Calculated properties

Q: What does r2SCAN+rVV10 give for non-crystalline Sb<sub>0.5</sub>Se<sub>0.39</sub>As<sub>0.11</sub> (remark: a learned potential made the glass; this method failed its lab check; its conductivities tend to be low)?
A: The vibrational thermal conductivity at 600 K in the Allen–Feldman model is 0.173 W m-1 K-1.